At the PBEsol level, Fe2Rh4InGa (P4/mmm) shows a cell volume V (8 atoms) of 111.3 Å³.